tetragonal Cu₃PS₄ (space group I4̄2m, No. 121), at a temperature of 300 K by r2SCAN => wavenumber below which modes carry 50% of the heat in a polycrystal with 100 nm grains 51 cm⁻¹, wavenumber below which modes carry 90% of the heat in a polycrystal with 100 nm grains 90 cm⁻¹
monoclinic Cl₄Nb (space group C2/m, No. 12), (001) slab, terminated by 2 Cl over Cl by r2SCAN+rVV10 => surface energy γ 0.12 J m-2
B2 PbSe, at 2 GPa by r2SCAN (remark: doubtful) => DOS near EF (about ±0.2 eV) 0.331 states/eV per atom
tetragonal Al₅Ir₂Nb (space group I4/mmm, No. 139) by r2SCAN => K0 169 GPa
ilmenite-type NaNbO₃ (space group R3̄, No. 148) by r2SCAN => energy above hull (E_hull) 0.0 meV per atom, cohesive energy of the solid 5.95 eV/atom, D_calc 4.25 g cm⁻³ [measured: NaNbO3 (Pbcm): density = 4.57 g/cm³ (theoretical (X-ray) density)]
trigonal C₆Mo₃Si₂Ti (space group P3m1, No. 156), uniaxial strain ∥ [0001]: +1.5%, transverse dimensions constant by r2SCAN => mean distance to the closest neighbouring atom 1.967 Å, min. Ti–1NN distance 1.988 Å, largest Ti–ligand distance in the first coordination shell 2.166 Å
monoclinic C₁₀H₁₄N₂O₆S₂ (space group P2₁/c, No. 14) by r2SCAN+rVV10 => me*[010] 1.6 m0, me* along c 8.4 m0
HgCdTeS (space group R3m), (0001) surface, ending in half a plane of Hg over S and, on the other side, ending in half a plane of Hg over Te by r2SCAN+rVV10 => avg. surface energy γs 0.71 J m-2, average tensile surface stress (τ11 + τ22)/2 1.6 N/m